Calculated properties

r2SCAN run on Ba₂LaFe₃O₉ (space group P3̄m1, No. 164), (101̄1) surface, terminated by a half-occupied layer of FeO₂, with Ba beneath, from the bulk band edges finished: surface ionization energy = 4.38 eV
HSE06 run on BaMg(CO3)2 (space group R-3m), (0001) surface, ending in half a plane of Ba over CO3, from the bulk band edges finished: surface ionization energy = 4.57 eV
r2SCAN+rVV10 run on V2Se3 (space group C2/m), (20-1) surface, ending in Se over Se and Se, from the bulk band edges finished: surface ionization energy = 5.52 eV
r2SCAN run on Cu₂CdGeSeTe₃ (space group Cm, No. 8), (010) surface, d_slab = 4.3 Å finished: surface ionization energy = 5.44 eV
r2SCAN run on Bi₂O₂(SO₄) (space group C2/c, No. 15), (101̄) surface finished: surface ionization energy = 6.13 eV
HISS+SOC run on bismuth trifluoride (space group Cmcm, No. 63), (110) surface, d_slab = 13.7 Å finished: surface ionization energy = 8.93 eV
HSE06 run on gallium metaphosphate (space group P2₁/c, No. 14), (011) surface, terminated by a half-occupied layer of Ga₂O₆, with P beneath, from the bulk band edges finished: surface ionization energy = 9.63 eV
r2SCAN run on Ba3SiO5 (space group I4/mcm), (112) surface finished: surface ionization energy = 2.48 eV
r2SCAN+rVV10 run on MgHg₃Se₄ (space group P4̄3m, No. 215), (100) surface, terminated by a half-occupied layer of Hg, with 2 Se beneath, from the bulk band edges finished: surface ionization energy = 5.64 eV
r2SCAN+rVV10 run on Cs₂Cd₃Te₄ (space group Ibam, No. 72), (001) surface finished: surface ionization energy = 3.09 eV
HSE06 run on SrCa₂Bi₂ (space group P3̄m1, No. 164), (101̄1) surface, Ca-terminated, with Bi beneath, from the bulk band edges finished: surface ionization energy = 3.44 eV
HSE06 run on SrNi2F6 (space group P-31m), (10-10) surface, ending in half a plane of SrF2 over Ni, from the bulk band edges finished: surface ionization energy = 7.65 eV
r2SCAN+U run on VB₂O₄ (space group C2/c, No. 15), (100) surface, B-terminated, with O beneath, from the bulk band edges finished: surface ionization energy = 4.74 eV
HSE06 run on GaAl₃BAs₅ (space group R3m, No. 160), (112̄0) surface, d_slab = 5.8 Å finished: surface ionization energy = 5.08 eV
HSE06 run on Cu2WO4 (space group P-1), (010) surface, ending in half a plane of O over half a plane of O and CuW, from the bulk band edges finished: surface ionization energy = 6.76 eV
r2SCAN+rVV10 run on MgAs₂O₆ (space group P3̄1m, No. 162), (101̄2) surface finished: surface ionization energy = 7.73 eV
HSE06 run on LaSiP₃ (space group P2₁/c, No. 14), (001) surface, P-terminated, with Si beneath, from the bulk band edges finished: surface ionization energy = 5.26 eV
r2SCAN run on Ca₂AsI (space group R3̄m, No. 166), (0001) surface finished: surface ionization energy = 4.96 eV
r2SCAN run on BaAs₂O₆ (space group C2/c, No. 15), (110) surface, O-terminated, with Ba beneath, from the bulk band edges finished: surface ionization energy = 6.51 eV
r2SCAN run on enargite Cu₃AsS₄, (100) surface, Cu₂S₂-terminated, with CuAsS₂ beneath, from the bulk band edges finished: surface ionization energy = 5.73 eV
r2SCAN run on La₂MoN₄ (space group P2₁/c, No. 14), (011) surface, N-terminated, with N and LaN beneath, from the bulk band edges finished: surface ionization energy = 4.05 eV
r2SCAN run on A-type dysprosia, (0001) surface, O-terminated, with Dy beneath, from the bulk band edges (remark: 4f levels left out) finished: surface ionization energy = 6.47 eV
HSE06 run on SrNiRuO₆ (space group C2, No. 5), (021) surface, terminated by 2 O, with Ru beneath, from the bulk band edges finished: surface ionization energy = 6.56 eV
PBEsol run on LaHf₆N₉ (space group P3̄1m, No. 162), (0001) surface finished: surface ionization energy = 3.04 eV